Computed values

formula & space group & system & theory & mean LTC at 300 K (phonon Boltzmann equation, machine-learned force field) [W/(m·K)] & maximum directional lattice thermal conductivity κ$_{lat}$ at T = 300 K (BTE with MLIP force constants) [W/(m·K)] & MLIP-BTE phonon thermal conductivity at 300 K, minimised over all directions [W/(m·K)] & highest-to-lowest directional ratio of lattice thermal conductivity κ$_l$ at 300 K obtained by solving the BTE with a machine learning potential (MLP) & average isotopically pure lattice thermal conductivity at 300 K (BTE, machine-learning potential) [W/(m·K)] & mode-averaged relative phonon linewidth ⟨Γ/ω⟩ (MLFF + BTE, 300 K) [%] \\
\hline
CuGaSnTe4 & I-4 & temperature: 300 & Boltzmann equation in PET-MAD, on a structure that the potential relaxed and DFT didn't & 4.94 & 5.65 & 4.59 & 1.23 & 5.06 & 1.46 \\
Ag1 Cs2 In3 Te6 & C2/c, monoclinic & temperature: 300 & Boltzmann equation in PET-MAD, on a structure that the potential relaxed and DFT didn't & 0.27 & 0.31 & 0.20 & 1.56 & 0.27 & 5.76 \\